First-principles data

tetragonal Fe4CoPdMn2 (space group I4/mmm) was studied in GGA-PBEsol (remark: doubtful), where its unit cell volume equals 176.9 Å³, its number of formula units Z equals 2 and its volume per atom equals 11.06 Å³.

tetragonal MnFePtNi5 (space group P4/mmm) was studied in GGA-PBEsol, where its volume of the conventional unit cell equals 91.39 Å³ and its number of formula units Z equals 1.

rhombohedral CuAuO2 (space group R-3m) was studied in rev-vdW-DF2, where its cell volume (hexagonal axes) equals 172.9 Å³, its number of atoms in the cell equals 12 and its volume per atom equals 14.41 Å³.

Within r²SCAN, tetragonal WBe2B2 (space group I4/mmm) is found to have a unit cell volume of 82.50 Å³, a number of atoms in the cell of 10 and a volume per atom of 8.250 Å³.